DFT results

| compound | symmetry | case | theory | V/N [Å³/atom] |
|---|---|---|---|---|
| Ba2CoGa | R3m | -0.5% uniaxial strain along [11-20] | r2SCAN+rVV10 | 34.5 |
| KNi<sub>34</sub>Zn<sub>23</sub>GaGe<sub>5</sub> | Cmmm, no. 65 | - | r²SCAN | 11.9 |